Computed values

cubic Si(110) on a monoclinic SrBi2O4(100) substrate by r²SCAN+rVV10 with HSE06 band edges → valence offset (film less substrate) 1.94 eV, conduction offset (film less substrate) -0.473 eV
ZrCoAl3 (space group Pnma) by r2SCAN → absorption of a small sphere in water (400 to 700 nm) 12 μm²/μm³, absorption of a small sphere in water (700 to 1350 nm) 6.4 μm²/μm³
c-boron monoarsenide, B vacancy paired with a H interstitial defect by r2SCAN → binding energy (positive if they attract) (v_B(0) + H_i(0) → v_B–H_i(0)) 2.49 eV, binding energy (positive if they attract) (v_B(-1) + H_i(0) → v_B–H_i(-1)) 2.59 eV, binding energy (positive if they attract) (v_B(-1) + H_i(-1) → v_B–H_i(-2)) 2.48 eV
MnFe2Si (space group Fm-3m), +2.4% shear strain between [110] and [001] by MACE-MPA-0 (machine-learned potential) → lowest optical phonon at the zone centre (negative if imaginary) 191.5 cm⁻¹
SmAuGe (space group Cmc21) by PET-OMat-S (machine-learned potential) → volume 22.2 Å³ per atom
ordered MgTe0.8S0.2 (space group I-4m2), electron carriers by HSE06+SOC → Seebeck coefficient at 600 K (doping 1e+18 per cm³) -406 μV/K, Seebeck coefficient at 600 K (doping 1e+19 per cm³) -216 μV/K, Seebeck coefficient at 600 K (doping 1e+20 per cm³) -74 μV/K
CsRbNaAlH6 (space group F-43m), -1% biaxial strain in the (001) plane by r2SCAN → lowest optical phonon at the zone centre (negative if imaginary) 86.19 cm⁻¹, mean electronic relative permittivity 3.296, long-wavelength refractive index (mean over directions) 1.816, birefringence (extraordinary less ordinary index) 0.005
V3CuN (space group Pm-3m), on the lattice of Co3CuN by PET-OMat-S (machine-learned potential) → longitudinal speed of sound in a polycrystal 8.207 km/s, transverse speed of sound in a polycrystal 3.473 km/s, elastic Debye temperature 536.6 K